First-principles data

## Mg<sub>2</sub>CdSc<sub>6</sub>Hg<sub>3</sub> (#65), on the lattice of Mg2CdSc6Zn3
r²SCAN+SOC results
density of states within about 0.4 eV of the Fermi energy: 0.865 states/eV per atom

## marcasite-type ruthenium dinitride
r²SCAN+rVV10 results
density of states within about 0.4 eV of the Fermi energy: 0.421 states/eV per atom

## Hf<sub>6</sub>PtSn (#200), neutral Sn antisite on the Pt site, 32-atom cell
SCAN+rVV10 results
density of states within about 0.4 eV of the Fermi energy: 0.785 states/eV per atom

## HgPb3Te4 (Pm-3m)
r2SCAN results
remark: doubtful
density of states within about 0.4 eV of the Fermi energy: 0.395 states/eV per atom

## Mg<sub>6</sub>Ga<sub>5</sub>N (#167), Al substitutional on Ga (10-fold site), 1 in 10
HSE06 results
density of states within about 0.4 eV of the Fermi energy: 0.242 states/eV per atom

## AgInGa<sub>5</sub> (#123), Mg substitutional on Ag, 1 in 8
BEEF-vdW results
density of states within about 0.4 eV of the Fermi energy: 0.388 states/eV per atom

## La<sub>2</sub>RuZn<sub>3</sub> (#166), neutral Zn antisite on the La site, 24-atom cell
PBEsol results
density of states within about 0.4 eV of the Fermi energy: 0.667 states/eV per atom

## TiAl<sub>3</sub>Co<sub>4</sub> (#229)
PBEsol results
density of states within about 0.4 eV of the Fermi energy: 0.613 states/eV per atom
Hill-averaged shear modulus G<sub>H</sub>: 97.13 GPa
Hill Young's modulus E<sub>H</sub>: 250.3 GPa
frequency of the highest optical mode at Γ in the computed cell: 382.5 cm^-1
Poisson's ratio (Hill): 0.288
longitudinal wave velocity of the polycrystalline aggregate: 7.068 km s⁻¹

## TaNb2Si2 (P4/mbm)
LDA results
density of states within about 0.4 eV of the Fermi energy: 0.562 states/eV per atom

## Sr<sub>2</sub>Ti<sub>2</sub>Bi<sub>2</sub>OF<sub>2</sub> (#69), Sb substitutional on Bi, 1 in 8
r²SCAN+D3(BJ)+SOC results
remark: doubtful: the cell may not be fully relaxed
density of states within about 0.4 eV of the Fermi energy: 0.319 states/eV per atom

## Co3Ni8 (C2/m)
LDA results
density of states within about 0.4 eV of the Fermi energy: 1.335 states/eV per atom
spin polarization ratio near the Fermi energy: -63.53 %
highest spin magnetic moment among all atomic sites: 1.630 μ_B

## CoNi<sub>3</sub>Ge<sub>4</sub> (#6), neutral missing Ni atom (site 1 of 3), 32-atom cell
r2SCAN results
density of states within about 0.4 eV of the Fermi energy: 0.343 states/eV per atom

## B<sub>2</sub>NAs (#156)
r2SCAN results
density of states within about 0.4 eV of the Fermi energy: 0.188 states/eV per atom

## Pd<sub>3</sub>Ni<sub>3</sub>Ag<sub>2</sub>AuSn<sub>6</sub> (#146), -2% biaxial strain in the (10-10) plane
HSE06 results
density of states within about 0.4 eV of the Fermi energy: 0.269 states/eV per atom
strain energy per atom: 8.261 meV per atom
average in-plane stress (σ<sub>xx</sub> + σ<sub>yy</sub>)/2 (tensile > 0): -4.169 GPa

## Ga<sub>7</sub>N<sub>2</sub>As<sub>3</sub>Sb<sub>2</sub> (#160), at 2 GPa
HSE06 results
density of states within about 0.4 eV of the Fermi energy: 0.089 states/eV per atom

## ScZrAg<sub>4</sub> (#123)
HSE06 results
density of states within about 0.4 eV of the Fermi energy: 0.390 states/eV per atom

## LaAg<sub>2</sub>Al<sub>3</sub> (#191), Y substitutional on La, 1 in 9
r²SCAN+SOC results
density of states within about 0.4 eV of the Fermi energy: 0.268 states/eV per atom

## Ti<sub>2</sub>Pd<sub>2</sub>InGa (#187), Zr substitutional on Ti, 1 in 12
MS1 results
density of states within about 0.4 eV of the Fermi energy: 0.647 states/eV per atom

## CaZn<sub>2</sub> (#194), Mg substitutional on Zn (6-fold site), 1 in 24
GAM results
density of states within about 0.4 eV of the Fermi energy: 0.518 states/eV per atom

## CaCuZnAl (#160)
LDA results
density of states within about 0.4 eV of the Fermi energy: 0.423 states/eV per atom

## YPtPdIn (#186), neutral missing Pt atom, 32-atom cell
r²SCAN+SOC results
density of states within about 0.4 eV of the Fermi energy: 0.513 states/eV per atom

## NbWC<sub>2</sub> (#25), +2% uniaxial strain along [100]
PBEsol results
density of states within about 0.4 eV of the Fermi energy: 0.530 states/eV per atom
strain energy per atom: 9.570 meV per atom
uniaxial stress (+ tensile, − compressive): 14.74 GPa

## Hf<sub>3</sub>Ru<sub>2</sub>Ni (#123)
r2SCAN results
density of states within about 0.4 eV of the Fermi energy: 0.599 states/eV per atom

## Fe<sub>13</sub>Ge<sub>3</sub> (#221)
r²SCAN+rVV10 results
density of states within about 0.4 eV of the Fermi energy: 0.642 states/eV per atom
spin polarization ratio near the Fermi energy: -43.88 %
highest spin magnetic moment among all atomic sites: 2.862 μ_B